Simulation summary

SmTiO₃Cl (C2/m, #12) by DFT-r2SCAN (remark: without LO-TO splitting) → highest zone-center phonon 761 cm⁻¹
CsTlGeTe₅ (I4/mcm, #140) by r2SCAN+rVV10 → energy above hull 0.0 meV/atom, cohesive energy 2.90 eV/atom, density 6.28 g/cm³, formation energy with spin-orbit coupling -0.416 eV/atom
NaYbSe₂ (R-3m, #166) by DFT-r2SCAN → colour CIELAB (L*) 41, colour CIELAB (a*) -2, colour CIELAB (b*) -11, colour CIELAB (C*) 11
LaGa6AlN8 (P-42m) by PET-OMAD-S (machine-learned potential) → lowest optical phonon at the zone centre (negative if imaginary) 83.45 cm⁻¹, mean lattice thermal conductivity at 300 K 12.36 W/(m K), lattice thermal conductivity across the c axis at 300 K 14.56 W/(m K), lattice thermal conductivity along the c axis at 300 K 7.958 W/(m K), mean lattice thermal conductivity at 300 K with a single isotope of each element 12.78 W/(m K)
AuCu3-type ThSn3 (Pm-3m) by DFT-r2SCAN → permittivity at 633 nm (ε1) -8.0, permittivity at 633 nm (ε2) 28
Zn₃Se₂S(101) surface (Cc, #9), Zn₃Se₂S-terminated, with Zn₃Se₂S beneath by DFT-r2SCAN → mean surface energy 0.46 J/m², mean tensile surface stress averaged over directions 0.3 N/m
GaAlP₂(001) surface (P2/m, #10), d_slab = 19.4 Å by r2SCAN+D3(BJ)-ATM → surface ionization energy 4.91 eV
wadsleyite (magnesium orthosilicate), F substituting for O, Wyckoff position 4e at (0, 0.25, 0.78) by r2SCAN with HSE06 band edges → transition level below conduction band (+1/0) 0.09 eV
Y₂ScPd₃ (P-3m1, #164) by DFT-r2SCAN → absorption of a small sphere in water (400 to 700 nm) 34 μm²/μm³, absorption of a small sphere in water (700 to 1350 nm) 7.3 μm²/μm³
La₂Br₅ (P2₁/m, #11) by r2SCAN+rVV10 → elastic constant (C44) 19.6 GPa, elastic constant (C55) 18.4 GPa, elastic constant (C66) 16.8 GPa, elastic constant (C15) -1.7 GPa, elastic constant (C25) -2.4 GPa, elastic constant (C35) -9.2 GPa
CaS2C2O6F6 (R-3), sheet, 2 layers by r2SCAN+D3(BJ) → cleavage energy 0.10 J/m²
LiBe₂PH₂ (P2₁/m, #11) by r2SCAN with spin–orbit coupling → valence spin splitting 0.00 meV, valence spin splitting coefficient α 0.00 eV Å, conduction spin splitting 0.00 meV, conduction spin splitting coefficient α 0.00 eV Å